Computed values

At the HSE06 hybrid DFT level, the barium cadmium tungsten oxide Ba2CdWO6 (space group I4/m, no. 87) shows a net moment per formula unit of 0.00 μB.

According to r2SCAN meta-GGA, the Gd-Mn-Fe compound GdMnFe (space group Imma, no. 74) has a net moment per formula unit of 2.15 μB.

At the r²SCAN+rVV10 level, the Ti-Rh-Co-Ni compound Ti2Rh2CoNi3 (space group Fmmm, no. 69) (remark: another spin order may be lower) shows a net moment per formula unit of 2.32 μB.

According to r2SCAN meta-GGA, the titanium tungsten molybdenum nitride Ti30WMo6N39 (space group P-31m, no. 162) has a net moment per formula unit of 0.00 μB.